First-principles data

When LaSr3 (space group P63/mmc, No. 194) is calculated with DFT (r2SCAN), the total spin moment is 1.11 μB per formula unit.

When GaPtTi6 (space group Pm-3, No. 200) is calculated with DFT (r2SCAN), the total spin moment is 0.66 μB per formula unit.

When KNaP2Th (space group P-3m1, No. 164) is calculated with r2SCAN+rVV10, the total spin moment is 0.00 μB per formula unit.

We ran DFT (r2SCAN) on K2O4Zn3 (space group C2/c, No. 15) and found that its total spin moment is 0.00 μB per formula unit.

We ran DFT (r2SCAN) on Mo3Se3Sn (space group P63/m, No. 176) and found that its total spin moment is 0.00 μB per formula unit.

When Co2La2O5 (space group Pbam, No. 55) is calculated with DFT (PBEsol) (remark: another spin order may be lower), the total spin moment is 2.80 μB per formula unit.

We ran r2SCAN+rVV10 on CuGe2InP4 (space group P212121, No. 19) and found that its total spin moment is 0.00 μB per formula unit.

When AmInIr (space group P-62m, No. 189) is calculated with DFT (r2SCAN), the total spin moment is 0.00 μB per formula unit.

When Mn3Fe5As4 (space group P4mm) is calculated with DFT (r2SCAN) (remark: the magnetic order is undecided), the total spin moment is 0.00 μB per formula unit.

When Ni4Pt (space group I4/m, No. 87) is calculated with v2-sregTM, the total spin moment is 3.10 μB per formula unit.

When Mn3O8PbS (space group Fdd2, No. 43) is calculated with DFT (r2SCAN), the total spin moment is 0.00 μB per formula unit.

We ran DFT (r2SCAN) on ZnInAlO4 (space group Cmcm) and found that its total spin moment is 0.00 μB per formula unit.

When Bi2O7Te2Th3 (space group P-3m1, No. 164) is calculated with r2SCAN+rVV10, the total spin moment is 0.00 μB per formula unit.

We ran DFT (r2SCAN) on Li14Mg4Cd2ZnSi7Te28 (space group Cm) and found that its total spin moment is 0.00 μB per formula unit.

We ran DFT (r2SCAN) on BaMgZnP2 (space group P-3m1) and found that its total spin moment is 0.00 μB per formula unit.

We ran DFT (r2SCAN) on Mn2N2Sr (space group P-3m1, No. 164) and found that its total spin moment is 0.00 μB per formula unit.